Simulation summary

monoclinic Cs1 Mo1 O7 P2 [No. 14] | r2SCAN+U | volume of the conventional unit cell: 668.4 Å³ | number of atoms in the cell: 44
rhombohedral Ge1 Si2 Sn1 [No. 160] | GGA-PBEsol | unit cell volume (hexagonal axes, 12 atoms): 287.5 Å³
CdPbPAs [I212121] | r²SCAN | cell volume V: 456.2 Å³ | number of formula units Z: 4
tetragonal I14 K4 La6 Os1 [No. 128] | r2SCAN+rVV10 | unit cell volume: 2159 Å³ | number of atoms in the cell: 50
HfBi2 [Fmmm] | r2SCAN+rVV10 | cell volume V (Z = 4): 337.8 Å³
monoclinic In1 Te3 V1 [No. 7] | r2SCAN+rVV10 | cell volume: 2436 Å³ | number of atoms in the cell: 80
trigonal Cl6 Rb1 Sc1 Zn1 [No. 149] | GGA-PBEsol | unit cell volume: 258.5 Å³ | number of atoms in the cell: 9
trigonal Ga2 P1 Sb1 [No. 156] | r²SCAN | unit cell volume (4 atoms): 97.66 Å³